Calculations on PdZn3 (Pm-3m) with r²SCAN yield a cell volume (4 atoms) of 55.69 Å³.
Calculations on Hg2SnSe4 (I-4) with PET-OMAD-S (machine-learned potential) yield a conventional cell volume of 386.9 Å³ and a number of formula units Z of 2.
Calculations on LiSrAlF6 (P-31c) with vdW-DF2 yield a unit cell volume (18 atoms) of 241.2 Å³ and a volume per atom of 13.40 Å³.
With r²SCAN, we obtain for Li2Sr2Mg15 (R-3m) a unit cell volume (hexagonal axes) of 1470 Å³ and a number of formula units Z of 3.